Calculated properties

Within r²SCAN, Ti3Nb2B6 in Cmmm is found to have a L* (CIELAB colour) of 75, a color coordinate a* of 4, a yellowness (b*) of 1 and a C* value in CIELAB color space of 4.
the calcium palladium germanide Ca2PdGe3 in Fmmm was studied in r²SCAN, where its L* (CIELAB colour) equals 72, its color coordinate a* equals -4, its yellowness (b*) equals 0.00 and its C* value in CIELAB color space equals 4.
Within r²SCAN, the Ba-Pd-Cu-Al compound BaPdCuAl5 in Imm2 is found to have a L* (CIELAB colour) of 81, a color coordinate a* of 0.00, a yellowness (b*) of -1 and a C* value in CIELAB color space of 1.
the Mg-In-Bi compound Mg2In5Bi5 in C2/m was studied in r2SCAN+rVV10, where its L* (CIELAB colour) equals 87, its color coordinate a* equals 0.00, its yellowness (b*) equals 0.00 and its C* value in CIELAB color space equals 1.
Hf2ZrZn in P4mm was studied in r²SCAN, where its L* (CIELAB colour) equals 81, its color coordinate a* equals -3, its yellowness (b*) equals 14 and its C* value in CIELAB color space equals 14.
Within r²SCAN, the Y-Sc-Al compound YSc3Al8 in R3m is found to have a L* (CIELAB colour) of 84, a color coordinate a* of -2, a yellowness (b*) of 8 and a C* value in CIELAB color space of 8.
Within r²SCAN, CuAsTe in C2/m is found to have a L* (CIELAB colour) of 74, a color coordinate a* of 1, a yellowness (b*) of 5 and a C* value in CIELAB color space of 5.
the strontium rhodium silicide Sr2Rh5Si4 in Fmmm was studied in r²SCAN, where its L* (CIELAB colour) equals 76, its color coordinate a* equals -3, its yellowness (b*) equals 8 and its C* value in CIELAB color space equals 8.